r²SCAN+U gives Ba2CoTeO6 (space group Fm-3m) a vibrational Helmholtz energy A_vib at 50 K of 56 meV/atom, a vibrational Helmholtz energy A_vib at 100 K of 54 meV/atom, a vibrational Helmholtz energy A_vib at 200 K of 42 meV/atom, a vibrational Helmholtz energy A_vib at 298 K of 22 meV/atom, a vibrational Helmholtz energy A_vib at 600 K of -77 meV/atom and a vibrational Helmholtz energy A_vib at 1000 K of -265 meV/atom.

r2SCAN predicts that monoclinic ordered Ba0.5Sr1.5Zn (space group C2/m, No. 12) has an elastic stiffness constant C46 of -0.8 GPa.

r2SCAN predicts that fluorite-type copper dialuminide has a dip position in the reflection spectrum of 620 nm and a reflectivity at the dip of 23 %.

r2SCAN predicts that orthorhombic Al5CuPtCa (space group Imm2, No. 44) has an elastic stiffness constant C11 of 159 GPa, an elastic stiffness constant C12 of 61.1 GPa, an elastic stiffness constant C13 of 40.8 GPa, an elastic stiffness constant C22 of 180 GPa, an elastic stiffness constant C23 of 65.5 GPa and an elastic stiffness constant C33 of 166 GPa.

r²SCAN+rVV10 shifted to the HSE06 gap gives orthorhombic MoNiCs2Se4 (space group Fddd, No. 70) a long-wavelength index of refraction of 2.53, a high-frequency dielectric constant of 6.41, an index of refraction at 589 nm of 2.63, a double refraction at long wavelengths of 0.576, a double refraction for 589 nm light of 2.073 and an absorption threshold for vertical transitions at α = 1 μm⁻¹ of 1.81 eV.

HSE06 predicts that orthorhombic CoAgCa2F8 (space group Cmmm, No. 65) has a calculated spin-resolved band gap (one channel) of 5.60 eV.

r²SCAN+U predicts that triclinic Cu2Mn3CrP6O24 (space group P1, No. 1) has a magnetic moment at the Cr site of 2.36 Bohr magnetons.

r²SCAN+rVV10 predicts that orthorhombic Ag2BaAsTe4 (space group I222, No. 23) has an optical dielectric constant (real part, 633 nm) of 8.8 and an imaginary permittivity ε″ at 633 nm of 11.

HSE06 predicts that rhombohedral CeAg2TlBr6 (space group R3, No. 146) has a calculated minimum direct energy gap of 3.59 eV.

r2SCAN predicts that hexagonal Pd2LaCaP2 (space group P6_3/mmc, No. 194) has an interband ε_2 at 0.5 eV of 22, an interband ε_2 at 0.75 eV of 17, an interband ε_2 at 1 eV of 12, an interband ε_2 at 1.25 eV of 10, an interband ε_2 at 1.5 eV of 11 and an interband ε_2 at 2 eV of 9.8.

r²SCAN with HSE06 band edges gives a Ga antisite on the Pr site in monoclinic Ga2Pr4O9 (space group P2_1/c, No. 14) (site 4e, (x, y, z) = (0.17, 0.62, 0.57), μ limit with the lowest defect E_form) a defect formation enthalpy with the Fermi energy at midgap of 1.97 eV.

PBEsol predicts that trigonal Al2Ta4CN (space group P-3m1, No. 164) has a lowest zone-center optical phonon frequency (negative if imaginary) of 63.89 cm^-1, a phonon-induced electrical resistivity parallel to the basal plane at 300 K of 14.06 μΩ·cm, a phonon-limited resistivity along the c axis at 300 K of 84.12 μΩ·cm, an e-ph coupling constant of 0.282 and a mean free path l_e of conduction electrons at 300 K of 10.54 nm.

r²SCAN with HSE06 band edges predicts that Hg vacancy in HgP2 (space group Pna21) (in the growth that favours it most) (remark: further charges may be stable) has a formation energy in the +2 charge state with the Fermi level at the valence band maximum of 2.85 eV, a formation energy in the 0 charge state with the Fermi level at the valence band maximum of 2.50 eV, a formation energy in the -1 charge state with the Fermi level at the valence band maximum of 2.62 eV and a formation energy in the -2 charge state with the Fermi level at the valence band maximum of 2.85 eV.

r²SCAN+rVV10 with HSE06 band edges predicts that SrSe(100) on top of Ba2HfS4(001) has a VBM of SrSe relative to Ba2HfS4 of 0.155 eV and a CBM of SrSe relative to Ba2HfS4 of 1.47 eV.

r2SCAN gives rhombohedral ordered Mg0.5Hg0.5O (space group R-3m, No. 166) a calculated smallest valence-to-conduction band gap at the same k-point of 2.784 eV.

r2SCAN gives monoclinic RhLi2KF6 (space group C2/c, No. 15) an energy above the ground-state hull of 60 meV/atom, a cohesive energy E_c of 4.08 eV per atom and a ρ_calc of 3.49 g/cm3.

r²SCAN+U+rVV10 gives monoclinic SnCoF4 (space group P2_1/c, No. 14) a calculated bandgap energy of 3.2 eV.

r2SCAN predicts that tetragonal CuPd6Sb (space group P4/mmm, No. 123) has a PDOS(E_F) of palladium 4d orbitals per eV per atom of Pd of 0.63, a PDOS(E_F) of copper 3d orbitals per eV per atom of Cu of 0.31, a PDOS(E_F) of antimony 5s orbitals per eV per atom of Sb of 0.15 and a PDOS(E_F) of antimony 5p orbitals per eV per atom of Sb of 0.26.

PET-MAD-S 1.6 (machine-learned potential) predicts that tetragonal InCu2CaS4 (space group I-42m, No. 121) has a formation energy of -0.9 eV per atom.

HSE06 gives monoclinic Sn2UNa2S6 (space group C2/m, No. 12) a calculated bandgap energy of 1.4 eV.

r2SCAN gives Na3Pt4Ge4 (space group I-43m) a formation energy of -0.5 eV per atom.

r2SCAN predicts that tetragonal PtPd2LaGe (space group I4mm, No. 107) has a reflectivity at 450 nm of 48 %, a reflectivity at 550 nm of 50 %, a reflectivity at 633 nm of 52 % and a reflectivity at 650 nm of 52 %.

r2SCAN predicts that cubic CoRu7 (space group Fm-3m, No. 225) has a lowest zone-center optical phonon frequency (negative if imaginary) of 100.0 cm^-1.

r2SCAN predicts that monoclinic Ga5Au2Sr (space group C2/m, No. 12) has an unscreened Drude plasma frequency ħω_p of 4.97 eV, a lowest principal unscreened plasma frequency of 4.60 eV, a lowest plasmon frequency of 13.06 eV, a LSPR quality factor −ε′/ε″ (λ = 633 nm) of 0.34, an α_s (opaque sample) of 32 % and a visible light transmission (VLT) through a 10 nm film of 15 %.

r²SCAN+rVV10 predicts that triclinic C26H32Cd2N6O12 (space group P-1, No. 2) has a V_zz at the Cd nucleus of -6.87 ×10²¹ V/m² and an EFG asymmetry parameter η at the Cd site of 0.09.

r²SCAN+rVV10 gives monoclinic Sc5RbTe8 (space group C2/m, No. 12) a mean net atomic charge of Rb from Bader analysis of 0.84 e, a mean net atomic charge of Sc from Bader analysis of 1.69 e and a mean net atomic charge of Te from Bader analysis of -1.16 e.

r²SCAN shifted to the HSE06 gap gives monoclinic silver thioantimonite (space group P2_1/c, No. 14) a long-wavelength index of refraction of 2.83, a high-frequency dielectric constant of 7.99, an index of refraction at 589 nm of 3.19, a double refraction at long wavelengths of 0.045, a double refraction for 589 nm light of 0.057 and an absorption threshold for vertical transitions at α = 1 μm⁻¹ of 2.48 eV. As measured, Ag3SbS3 (pyrargyrite, R3c) has a refractive index of 3.1 (at 589 nm) and a size of the birefringence of 0.2 (at 589 nm, uniaxial negative).

AMSET (on r²SCAN+U's bands) gives ilmenite-type VCuO3 (space group R-3, No. 148) (wavelength: 1000, thickness: 2500, diameter: 30, bias: 5, gap: HSE06, bands: semilocal) a μ_n (photodiode) of 8.8 cm2/V·s and a mobility μ_p of holes in the photodiode material of 3.2 cm2/V·s.

r²SCAN+U gives monoclinic FeBiSr2O6 (space group P2_1/c, No. 14) a Bi 6s orbital occupancy per atom of 1.0, a centre of gravity of the occupied Bi 6s states with respect to the top of the valence band of -9.46 eV, a Bi 6p orbital occupancy per atom of 1.1, a centre of gravity of the occupied Bi 6p states with respect to the top of the valence band of -4.55 eV, a Fe 3d orbital occupancy per atom of 5.6 and a centre of gravity of the occupied Fe 3d states with respect to the top of the valence band of -5.92 eV.

r²SCAN+rVV10 shifted to the HSE06 gap gives monoclinic C9H8N2O (space group P2_1, No. 4) a refractive index for 589 nm light polarised at an angle of 30° to the a-axis of 1.55, a n (E ∥ b, λ = 589 nm) of 2.19 and a n (λ = 589 nm, E at 23° to c) of 2.22.

r2SCAN predicts that Au2Zn (space group Immm) has an interband ε_2 at 0.5 eV of 18, an interband ε_2 at 0.75 eV of 19, an interband ε_2 at 1 eV of 31, an interband ε_2 at 1.25 eV of 21, an interband ε_2 at 1.5 eV of 12 and an interband ε_2 at 2 eV of 7.4.

r2SCAN gives orthorhombic Ag2Ca (space group Cmcm, No. 63) an unscreened Drude plasma frequency ħω_p of 5.36 eV, a lowest principal unscreened plasma frequency of 4.65 eV, a lowest plasmon frequency of 8.02 eV, a LSPR quality factor −ε′/ε″ (λ = 633 nm) of 1.7, an α_s (opaque sample) of 23 % and a visible light transmission (VLT) through a 10 nm film of 46 %.